Calculated properties

GaIn3SbP2As (space group Cm) was studied in DFT-r2SCAN, where its volume of the conventional unit cell equals 869.2 Å³ and its number of formula units Z equals 4.
tetragonal Ti2GaSb3 (space group P-4m2) was studied in DFT-r2SCAN, where its volume of the conventional unit cell (Z = 1) equals 121.7 Å³.
orthorhombic Ti6Co5Ir (space group Immm) was studied in DFT-r2SCAN, where its volume of the conventional unit cell (Z = 2) equals 327.6 Å³ and its volume per atom equals 13.65 Å³.
Mg5Zn2O7 (space group I4/mmm) was studied in DFT-r2SCAN, where its volume of the conventional unit cell (28 atoms) equals 263.2 Å³.
Within DFT-HSE06, Cu2ZnGeTe2S2 (space group C2) is found to have a volume of the conventional unit cell (16 atoms) of 368.5 Å³ and a volume per atom of 23.03 Å³.
ferroelectric lithium tantalate was studied in DFT-HSE06, where its volume of the conventional unit cell (hexagonal axes) equals 315.4 Å³, its number of atoms in the cell equals 30 and its volume per atom equals 10.51 Å³.
Within DFT-r2SCAN, trigonal NiCuAl3 (space group P3m1) is found to have a volume of the conventional unit cell (5 atoms) of 69.95 Å³ and a volume per atom of 13.99 Å³.
cubic Ti2CH (space group Fd-3m) was studied in DFT-r2SCAN, where its volume of the conventional unit cell equals 631.7 Å³ and its number of atoms in the cell equals 64.
Within PET-MAD-S 1.6 (machine-learned potential), AuCu3-type UIr3 is found to have a volume of the conventional unit cell (4 atoms) of 65.50 Å³.
monoclinic lithium nickel oxide (LiNiO2) (space group C2/c) was studied in DFT-r2SCAN, where its volume of the conventional unit cell equals 142.8 Å³, its number of formula units Z equals 4 and its volume per atom equals 8.928 Å³.
orthorhombic Mg2(CH2O2N)(BO3) (space group Ama2) was studied in DFT-r2SCAN, where its volume of the conventional unit cell (48 atoms) equals 634.1 Å³.
Within DFT-r2SCAN, cubic MnAs2 (space group Pa-3) is found to have a volume of the conventional unit cell (12 atoms) of 223.3 Å³ and a volume per atom of 18.61 Å³.